{"formula": "Pb2BiI", "sg": "R-3m", "xc": "DFT-PBEsol", "lowest optical phonon frequency at Γ (imaginary shown as negative) [cm⁻¹]": 47.76, "isotropically averaged linear thermal expansion coefficient (TEC) at 300 K [10⁻⁶/K]": 20.64, "Grüneisen coefficient at a temperature of 300 K": 1.850, "heat capacity C_p at 300 K [J/(mol K)]": 102.36, "entropy at 298.15 K [J/(mol K)]": 236.04}
{"formula": "chalcopyrite CuGaSe2", "sg": "#122", "case": "at 0.5 GPa", "xc": "DFT (r2SCAN)", "lowest optical phonon frequency at Γ (imaginary shown as negative) [cm⁻¹]": 62.84, "isotropically averaged linear thermal expansion coefficient (TEC) at 300 K [10⁻⁶/K]": 8.412, "Grüneisen coefficient at a temperature of 300 K": 0.994, "heat capacity C_p at 300 K [J/(mol K)]": 95.08, "entropy at 298.15 K [J/(mol K)]": 143.76, "measured": "CuGaSe2 (chalcopyrite, I-42d) at ambient pressure: linear thermal expansion coefficient 13 10⁻⁶/K (along a)"}
{"formula": "cubic ordered Ta0.5Nb0.5W", "sg": "#216", "xc": "PET-OMAD-S (machine-learned potential)", "lowest optical phonon frequency at Γ (imaginary shown as negative) [cm⁻¹]": 145.5, "isotropically averaged linear thermal expansion coefficient (TEC) at 300 K [10⁻⁶/K]": 5.859, "Grüneisen coefficient at a temperature of 300 K": 1.659, "heat capacity C_p at 300 K [J/(mol K)]": 47.98, "entropy at 298.15 K [J/(mol K)]": 69.30}
{"formula": "SnSi3", "sg": "P-6m2", "xc": "DFT-PBEsol", "lowest optical phonon frequency at Γ (imaginary shown as negative) [cm⁻¹]": 46.95, "isotropically averaged linear thermal expansion coefficient (TEC) at 300 K [10⁻⁶/K]": 3.005, "Grüneisen coefficient at a temperature of 300 K": 0.431, "heat capacity C_p at 300 K [J/(mol K)]": 86.12, "entropy at 298.15 K [J/(mol K)]": 103.48}
{"formula": "In3P2As", "sg": "Imm2", "xc": "DFT-PBEsol", "lowest optical phonon frequency at Γ (imaginary shown as negative) [cm⁻¹]": 54.88, "isotropically averaged linear thermal expansion coefficient (TEC) at 300 K [10⁻⁶/K]": 4.690, "Grüneisen coefficient at a temperature of 300 K": 0.608, "heat capacity C_p at 300 K [J/(mol K)]": 138.48, "entropy at 298.15 K [J/(mol K)]": 207.72}
{"formula": "α2-Ti3Al", "xc": "DFT-PBEsol", "lowest optical phonon frequency at Γ (imaginary shown as negative) [cm⁻¹]": 143.5, "isotropically averaged linear thermal expansion coefficient (TEC) at 300 K [10⁻⁶/K]": 7.960, "α_⊥c(300 K) [10⁻⁶/K]": 7.776, "linear thermal expansion coefficient parallel to the c axis at 300 K [10⁻⁶/K]": 8.329, "Grüneisen coefficient at a temperature of 300 K": 1.254, "heat capacity C_p at 300 K [J/(mol K)]": 90.60, "measured": "linear thermal expansion coefficient 12 10⁻⁶/K (D0_19), linear thermal expansion coefficient 12 10⁻⁶/K (296 to 1273 K)"}
{"formula": "MgTiCu2", "sg": "Fm-3m", "xc": "PET-OMAD-S (machine-learned potential)", "lowest optical phonon frequency at Γ (imaginary shown as negative) [cm⁻¹]": 116.2, "isotropically averaged linear thermal expansion coefficient (TEC) at 300 K [10⁻⁶/K]": 14.57, "Grüneisen coefficient at a temperature of 300 K": 1.732, "heat capacity C_p at 300 K [J/(mol K)]": 94.64, "entropy at 298.15 K [J/(mol K)]": 126.84}
{"formula": "cubic CaH2", "sg": "#225", "xc": "DFT (r2SCAN)", "lowest optical phonon frequency at Γ (imaginary shown as negative) [cm⁻¹]": 687.1, "isotropically averaged linear thermal expansion coefficient (TEC) at 300 K [10⁻⁶/K]": 13.29, "Grüneisen coefficient at a temperature of 300 K": 1.149, "heat capacity C_p at 300 K [J/(mol K)]": 38.64, "entropy at 298.15 K [J/(mol K)]": 35.46, "measured": "CaH2 (Pnma): heat capacity 41 J/(mol K) (298.15 K), standard entropy 41.8 J/(mol K) (298 K)"}
{"formula": "cubic perovskite BaNbO3", "sg": "#221", "xc": "DFT (LDA)", "lowest optical phonon frequency at Γ (imaginary shown as negative) [cm⁻¹]": 129.1, "isotropically averaged linear thermal expansion coefficient (TEC) at 300 K [10⁻⁶/K]": 5.867, "Grüneisen coefficient at a temperature of 300 K": 1.409, "heat capacity C_p at 300 K [J/(mol K)]": 102.05, "entropy at 298.15 K [J/(mol K)]": 110.60}
{"formula": "CaMg2Sb2", "sg": "P-3m1", "xc": "PET-OMAD-S (machine-learned potential)", "lowest optical phonon frequency at Γ (imaginary shown as negative) [cm⁻¹]": 77.16, "isotropically averaged linear thermal expansion coefficient (TEC) at 300 K [10⁻⁶/K]": 16.16, "α_⊥c(300 K) [10⁻⁶/K]": 10.72, "linear thermal expansion coefficient parallel to the c axis at 300 K [10⁻⁶/K]": 27.04, "Grüneisen coefficient at a temperature of 300 K": 1.356, "heat capacity C_p at 300 K [J/(mol K)]": 120.70}
{"formula": "trigonal ordered AlAs0.25Sb0.75", "sg": "#156", "xc": "PET-OMAD-S (machine-learned potential)", "lowest optical phonon frequency at Γ (imaginary shown as negative) [cm⁻¹]": 42.33, "isotropically averaged linear thermal expansion coefficient (TEC) at 300 K [10⁻⁶/K]": 2.830, "α_⊥c(300 K) [10⁻⁶/K]": 6.873, "linear thermal expansion coefficient parallel to the c axis at 300 K [10⁻⁶/K]": -5.255, "Grüneisen coefficient at a temperature of 300 K": 0.337, "heat capacity C_p at 300 K [J/(mol K)]": 45.38}
{"formula": "TaCuGa2", "sg": "P4/mmm", "xc": "DFT-PBEsol", "lowest optical phonon frequency at Γ (imaginary shown as negative) [cm⁻¹]": 111.6, "isotropically averaged linear thermal expansion coefficient (TEC) at 300 K [10⁻⁶/K]": 11.06, "Grüneisen coefficient at a temperature of 300 K": 1.934, "heat capacity C_p at 300 K [J/(mol K)]": 97.40, "entropy at 298.15 K [J/(mol K)]": 138.48}
{"formula": "Ta2WRu", "sg": "Fm-3m", "xc": "DFT (r2SCAN)", "lowest optical phonon frequency at Γ (imaginary shown as negative) [cm⁻¹]": 165.9, "isotropically averaged linear thermal expansion coefficient (TEC) at 300 K [10⁻⁶/K]": 5.070, "Grüneisen coefficient at a temperature of 300 K": 1.673, "heat capacity C_p at 300 K [J/(mol K)]": 96.04, "entropy at 298.15 K [J/(mol K)]": 130.72}
{"formula": "MgLaAgP2", "sg": "P3m1", "xc": "PET-OMAD-S (machine-learned potential)", "lowest optical phonon frequency at Γ (imaginary shown as negative) [cm⁻¹]": 92.41, "isotropically averaged linear thermal expansion coefficient (TEC) at 300 K [10⁻⁶/K]": 13.66, "α_⊥c(300 K) [10⁻⁶/K]": 13.04, "linear thermal expansion coefficient parallel to the c axis at 300 K [10⁻⁶/K]": 14.89, "Grüneisen coefficient at a temperature of 300 K": 1.710, "heat capacity C_p at 300 K [J/(mol K)]": 118.35}
{"formula": "hexagonal MoAs", "sg": "#187", "xc": "DFT-PBEsol", "lowest optical phonon frequency at Γ (imaginary shown as negative) [cm⁻¹]": 287.8, "isotropically averaged linear thermal expansion coefficient (TEC) at 300 K [10⁻⁶/K]": 6.089, "Grüneisen coefficient at a temperature of 300 K": 1.496, "heat capacity C_p at 300 K [J/(mol K)]": 46.44, "entropy at 298.15 K [J/(mol K)]": 54.06}
{"formula": "tetragonal BeSnSb2", "sg": "#122", "xc": "PET-OMAD-S (machine-learned potential)", "lowest optical phonon frequency at Γ (imaginary shown as negative) [cm⁻¹]": 55.94, "isotropically averaged linear thermal expansion coefficient (TEC) at 300 K [10⁻⁶/K]": 8.108, "Grüneisen coefficient at a temperature of 300 K": 0.901, "heat capacity C_p at 300 K [J/(mol K)]": 90.32, "entropy at 298.15 K [J/(mol K)]": 141.92}
{"formula": "tetragonal AgAlSe2", "sg": "#84", "xc": "DFT (r2SCAN)", "lowest optical phonon frequency at Γ (imaginary shown as negative) [cm⁻¹]": 32.33, "isotropically averaged linear thermal expansion coefficient (TEC) at 300 K [10⁻⁶/K]": 1.551, "α_⊥c(300 K) [10⁻⁶/K]": 5.280, "linear thermal expansion coefficient parallel to the c axis at 300 K [10⁻⁶/K]": -5.907, "Grüneisen coefficient at a temperature of 300 K": 0.035, "heat capacity C_p at 300 K [J/(mol K)]": 92.32}
{"formula": "tetragonal MgCuP", "sg": "#129", "xc": "DFT-PBEsol", "lowest optical phonon frequency at Γ (imaginary shown as negative) [cm⁻¹]": 124.0, "isotropically averaged linear thermal expansion coefficient (TEC) at 300 K [10⁻⁶/K]": 17.24, "α_⊥c(300 K) [10⁻⁶/K]": 20.34, "linear thermal expansion coefficient parallel to the c axis at 300 K [10⁻⁶/K]": 11.02, "Grüneisen coefficient at a temperature of 300 K": 2.024, "heat capacity C_p at 300 K [J/(mol K)]": 70.77}
{"formula": "InAlSe2", "sg": "Cc", "xc": "DFT-PBEsol", "lowest optical phonon frequency at Γ (imaginary shown as negative) [cm⁻¹]": 36.68, "isotropically averaged linear thermal expansion coefficient (TEC) at 300 K [10⁻⁶/K]": 18.67, "Grüneisen coefficient at a temperature of 300 K": 0.891, "heat capacity C_p at 300 K [J/(mol K)]": 94.96, "entropy at 298.15 K [J/(mol K)]": 166.00}
{"formula": "trigonal Sr2CdO3", "sg": "#164", "xc": "PET-OMAD-S (machine-learned potential)", "lowest optical phonon frequency at Γ (imaginary shown as negative) [cm⁻¹]": 87.60, "isotropically averaged linear thermal expansion coefficient (TEC) at 300 K [10⁻⁶/K]": 11.89, "α_⊥c(300 K) [10⁻⁶/K]": 11.94, "linear thermal expansion coefficient parallel to the c axis at 300 K [10⁻⁶/K]": 11.81, "Grüneisen coefficient at a temperature of 300 K": 1.583, "heat capacity C_p at 300 K [J/(mol K)]": 136.14}
{"formula": "CdAs2", "sg": "I4122", "case": "at 1.5 GPa", "xc": "DFT-PBEsol", "lowest optical phonon frequency at Γ (imaginary shown as negative) [cm⁻¹]": 48.17, "isotropically averaged linear thermal expansion coefficient (TEC) at 300 K [10⁻⁶/K]": 5.289, "Grüneisen coefficient at a temperature of 300 K": 0.489, "heat capacity C_p at 300 K [J/(mol K)]": 71.40, "entropy at 298.15 K [J/(mol K)]": 119.04}
{"formula": "Ba2CuO2F", "sg": "R-3m", "xc": "PET-OMAD-S (machine-learned potential)", "lowest optical phonon frequency at Γ (imaginary shown as negative) [cm⁻¹]": 45.57, "isotropically averaged linear thermal expansion coefficient (TEC) at 300 K [10⁻⁶/K]": 12.55, "Grüneisen coefficient at a temperature of 300 K": 1.079, "heat capacity C_p at 300 K [J/(mol K)]": 135.18, "entropy at 298.15 K [J/(mol K)]": 205.98}
{"formula": "cubic MgGa3", "sg": "#221", "xc": "DFT-PBEsol", "lowest optical phonon frequency at Γ (imaginary shown as negative) [cm⁻¹]": 97.03, "isotropically averaged linear thermal expansion coefficient (TEC) at 300 K [10⁻⁶/K]": 26.53, "Grüneisen coefficient at a temperature of 300 K": 2.047, "heat capacity C_p at 300 K [J/(mol K)]": 102.04, "entropy at 298.15 K [J/(mol K)]": 165.08}
{"formula": "tetragonal AgAl3As2Se2", "sg": "#115", "xc": "DFT-PBEsol", "lowest optical phonon frequency at Γ (imaginary shown as negative) [cm⁻¹]": 36.60, "isotropically averaged linear thermal expansion coefficient (TEC) at 300 K [10⁻⁶/K]": 3.965, "Grüneisen coefficient at a temperature of 300 K": 0.495, "heat capacity C_p at 300 K [J/(mol K)]": 181.44, "entropy at 298.15 K [J/(mol K)]": 263.12}